Simulation summary

r2SCAN run on monoclinic Ba2Au2Zn in No. 12 finished: unit-cell volume (Z = 4) = 609.2 Å³